We ran r²SCAN on rhombohedral Pb2Zn5S5Se2 [R3m] and found that its unit cell volume (hexagonal axes) is 1013 Å³, its number of atoms in the cell is 42 and its volume per atom is 24.11 Å³.

When ZrNbW2N2 [Amm2] is calculated with r²SCAN+SOC, the unit cell volume (12 atoms) is 162.4 Å³.

We ran r²SCAN on Sc2O [P63mc] and found that its unit cell volume (6 atoms) is 93.43 Å³.

We ran PBEsol on orthorhombic GaAlSb2 [Pmc21] and found that its unit cell volume is 230.7 Å³, its number of formula units Z is 2 and its volume per atom is 28.84 Å³.

When cubic tellurium (Te) [Pm-3m] is calculated with r²SCAN+rVV10, the unit cell volume is 31.91 Å³ and the number of atoms in the cell is 1.

When hexagonal Mg2NiGa [P63/mmc] is calculated with r²SCAN, the unit cell volume (Z = 2) is 132.0 Å³.

We ran LDA on tetragonal Ge5SSeTe3 [I4mm] and found that its unit cell volume is 480.0 Å³ and its number of formula units Z is 2.

When hexagonal Na3P [P63/mmc] is calculated with PBE, the unit cell volume (Z = 2) is 189.2 Å³.

We ran LDA on halite (sodium chloride) and found that its unit cell volume is 164.0 Å³ and its number of formula units Z is 4.

We ran LDA on Ba2LaNbO6 [C2/m] and found that its unit cell volume is 310.1 Å³ and its number of formula units Z is 2.

We ran PW91 on cubic perovskite CsCdBr3 [Pm-3m] and found that its unit cell volume is 178.3 Å³ and its number of atoms in the cell is 5.

When trigonal Au4In3Sn2Sb [P3m1] is calculated with r²SCAN, the unit cell volume (10 atoms) is 238.6 Å³.

We ran PBEsol on Heusler Ni2TiGa [Fm-3m] and found that its unit cell volume is 196.2 Å³ and its number of atoms in the cell is 16.

When B2 RuZr [Pm-3m] is calculated with LDA, the unit cell volume is 32.84 Å³ and the number of atoms in the cell is 2.

When monoclinic Ba2Pt2Ga [C2/c] is calculated with r²SCAN, the unit cell volume is 516.0 Å³ and the number of atoms in the cell is 20.

When monoclinic ScSbSe3 [P21/m] is calculated with LDA, the unit cell volume (10 atoms) is 249.9 Å³ and the volume per atom is 24.99 Å³.

We ran r²SCAN on Si3P2 [C2/m] and found that its unit cell volume is 875.2 Å³ and its number of atoms in the cell is 40.

We ran PBEsol on cubic Os4AlSi3 [Im-3m] and found that its unit cell volume is 204.0 Å³ and its number of formula units Z is 2.

When Ti4RhAu3 [I4/mmm] is calculated with HSE12, the unit cell volume (Z = 2) is 254.2 Å³.

We ran Stillinger-Weber (force field) on monoclinic Hg2ZnSeTe2 [Cm] and found that its unit cell volume (12 atoms) is 358.7 Å³.

When monoclinic Ca2Mg6Zn [C2/m] is calculated with r²SCAN, the unit cell volume (18 atoms) is 459.7 Å³ and the volume per atom is 25.54 Å³.

When B2 MgAu [Pm-3m] is calculated with LDA, the unit cell volume (Z = 1) is 33.19 Å³ and the volume per atom is 16.59 Å³.

When CuAgCdSiS2Te2 [C2] is calculated with PBEsol, the unit cell volume (16 atoms) is 386.1 Å³.

When hexagonal Na3Bi [P63/mmc] is calculated with SevenNet-0 (machine-learned potential), the unit cell volume is 255.2 Å³ and the number of atoms in the cell is 8.

We ran PBEsol on Co3Cd2B2 [Cmmm] and found that its unit cell volume (Z = 2) is 158.0 Å³.

We ran GFN1-xTB (tight binding) on cubic SbAl3As4 [P-43m] and found that its unit cell volume (8 atoms) is 189.7 Å³.

When monoclinic TiRhCu [C2/c] is calculated with PBEsol, the unit cell volume (12 atoms) is 163.1 Å³ and the volume per atom is 13.59 Å³.

When monoclinic Ag2Cu2AlInGa2Se4Te4 [C2] is calculated with HSE06, the unit cell volume is 867.4 Å³ and the number of atoms in the cell is 32.

When monoclinic VNb2TaO8 [P2/m] is calculated with PBE, the unit cell volume (12 atoms) is 140.5 Å³.

We ran r²SCAN on orthorhombic WSO2 [Cmmm] and found that its unit cell volume is 438.2 Å³, its number of formula units Z is 6 and its volume per atom is 18.26 Å³.

When orthorhombic TiTaCu2 [Pmmm] is calculated with PBEsol, the unit cell volume (Z = 1) is 56.43 Å³ and the volume per atom is 14.11 Å³.

We ran r²SCAN+rVV10 on monoclinic DyAcPdTe3 [P21/m] and found that its unit cell volume is 360.7 Å³, its number of formula units Z is 2 and its volume per atom is 30.06 Å³.